First-principles data

compound & symmetry & case & functional & remark & result \\
\hline
CuInTeO$_6$ & P4$_2$nm & - & r2SCAN shifted to the HSE06 gap & - & ordinary-ray index of refraction at a wavelength of 589 nm 3.08; RI at 589 nm (along c) 2.93 \\
(110) WCo$_2$Al surface & P4/mmm & 5.7 Å thick film & HSE & - & density of states within about 0.2 eV of the Fermi energy 0.528 states/eV per atom \\
Na$_2$BaSrSb$_2$ & P$\bar{4}$m2 & at the lattice parameters of Na$_2$BaSrAs$_2$ & r²SCAN & without LO-TO splitting & highest Γ-point phonon frequency 192 cm^-1 \\
platinum ditelluride (PtTe$_2$) & R$\bar{3}$m & - & r2SCAN+rVV10 & - & exfoliation energy 21.9 meV/Å^2; exfoliation energy 99 meV per atom; interlayer binding energy for an energetically more favourable stacking 25.5 meV/Å^2 \\
MgB2O4 & C2/c & electrons & r2SCAN + SOC & - & Seebeck coefficient at 600 K and a carrier concentration of 1e+18 cm⁻³ -515 μV K⁻¹; Seebeck coefficient at 600 K and a carrier concentration of 1e+19 cm⁻³ -319 μV K⁻¹; Seebeck coefficient at 600 K and a carrier concentration of 1e+20 cm⁻³ -141 μV K⁻¹ \\
Pd2PtGa & P4/mmm & - & r²SCAN & - & unscreened Drude ħω_p 4.91 eV; minimum Drude plasma frequency over polarization directions 4.84 eV; localized surface plasmon resonance quality factor −ε$_1$/ε$_2$ at 633 nm 0.07; absorptance averaged over the solar spectrum in the opaque limit 38 %; VLT (10 nm film) 13 %; width of the hyperbolic region 0.00 eV \\
Sr$_2$PdAs$_2$ & C2/m & - & r2SCAN+rVV10 & - & ε″ (interband, 3 eV) 8.8; ε″ (interband, 5 eV) 6.0 \\
Cu$_6$Zn$_3$As$_4$S$_{12}$ & R3 & - & r2SCAN+rVV10 & - & G 32 GPa; Young's modulus 83 GPa \\
HfZrSi & Ima2 & - & r²SCAN & - & unscreened Drude ħω_p 3.53 eV; minimum Drude plasma frequency over polarization directions 2.74 eV; lowest plasmon energy 18.12 eV; absorptance averaged over the solar spectrum in the opaque limit 46 %; VLT (10 nm film) 25 %; width of the hyperbolic region 0.00 eV \\
HfZrS$_2$Te$_2$ & - & neutral Te monovacancy (VTe) (next to 2 Hf and 1 Zr) in a sheet, supercell size: 36 atoms, reference: pure elements & PET-OMat-S (machine-learned potential) & - & formation energy E$_f$ 1.75 eV \\
Ru-1212 (Ru-1212) & P4/mbm & - & r²SCAN & may be too low, without LO-TO splitting & phonon cutoff frequency 732 cm^-1 \\
Au4Al3 & I4/mmm & +1.8% shear strain between [110] and [001] & r²SCAN & - & mean nearest-neighbour distance 2.617 Å; minimum first-shell distance around Al 2.588 Å; distance from aluminum to the furthest atom in its first coordination sphere 2.997 Å \\